## hafnium iridium aluminum silicide (Hf9Ir3AlSi) in #194
r²SCAN results
total magnetic moment: 0.00 μB/formula unit

## CoPd in Imma
GGA-PBE results
remark: another spin order may be lower
net magnetic moment per f.u.: 2.15 Bohr magnetons

## iron nickel phosphide (FeNiP) in #189
SCAN+rVV10 results
remark: other calculations of this phase find no net moment
net magnetic moment: 2.08 μB/formula unit

## Ni3Cu in Cmmm
LDA results
magnetic moment per formula unit: 1.17 μB

## Ac1 B1 C2 Ca1 in #11
r²SCAN results
total spin moment: 0.00 μB/formula unit

## CuAu-I-type MnPt
GGA-PBEsol results
remark: not the ground state
total magnetic moment: 4.27 μB per formula unit

## potassium actinium oxide (KAcO2) in #166
r²SCAN results
net magnetic moment: 0.00 μB per formula unit

## strontium europium selenide (Sr2EuSe3) in #164
r²SCAN+rVV10 results
magnetic moment per formula unit: 7.00 μB

## rock-salt ThGe
r²SCAN results
total magnetic moment: 0.00 μB per formula unit

## gallium niobium iodide (GaNbI8) in #12
r²SCAN+U results
net moment: 0.00 μB/formula unit

## As1 Te2 Zr2 in #166
rev-vdW-DF2 results
total magnetic moment: 0.00 μB/formula unit

## La-Bi compound LaBi2 in #139
r²SCAN+rVV10 results
magnetic moment per formula unit: 0.00 μB

## B2 Fe1 O6 Y1 in #148
LDA+U results
remark: not the ground state
total magnetic moment per formula unit: 5.0 μB

## Nd-Cu-Ga compound Nd2CuGa3 in #191
r²SCAN results
remark: 4f moments left out
net magnetic moment per f.u.: 0.00 Bohr magnetons

## scandium telluride (Sc2Te3) in #166
r²SCAN+rVV10 results
total spin moment: 0.00 μB per formula unit

## zirconium titanium oxide (Zr2TiO6) in #150
r²SCAN results
total spin moment: 0.00 μB/formula unit

## U-Mn-Al compound UMn4Al8 in #139
r²SCAN results
magnetic moment: 8.04 μB/formula unit

## Na2Ag2GeO4 in Pban
r²SCAN results
total magnetic moment: 0.00 μB/formula unit

## Hf2PNS in P21/m
r²SCAN+rVV10 results
total magnetic moment: 0.00 μB/formula unit

## francium sodium platinum antimonide (Fr3NaPt2Sb4) in #38
r²SCAN+rVV10 results
magnetic moment: 0.00 μB per formula unit

## pyrite-type PtP2 in Pa-3
r²SCAN results
magnetic moment per formula unit: 0.00 μB

## barium iridium oxide (Ba3IrO6) in #14
r²SCAN+rVV10 results
net magnetic moment: 0.00 μB/formula unit

## lead samarium gallium oxide (PbSm3Ga5O14) in #143
r²SCAN results
remark: 4f moments left out
net magnetic moment: 0.00 μB per formula unit

## LiBO2 in C2
r²SCANh results
magnetic moment: 0.00 μB/formula unit